Simulation summary

When ordered Mg0.5Zn0.5S [P-4m2] is calculated with GGA-PBEsol, the mode-averaged Grüneisen parameter at T = 300 K is 0.570, the Cp at 300 K is 44.52 J/(mol K) and the entropy at 298.15 K is 55.64 J/(mol K). When zinc-blende CdS [F-43m] is calculated with GGA-PBEsol, the mode-averaged Grüneisen parameter at T = 300 K is 0.449, the Cp at 300 K is 46.32 J/(mol K) and the entropy at 298.15 K is 72.50 J/(mol K). Experiment gives CdS (P63mc) a Grüneisen parameter of 0.61 (298 K), a heat capacity of 48.7 J/(mol K) (298 K) and a standard entropy of 69.04 J/(mol K) (298 K).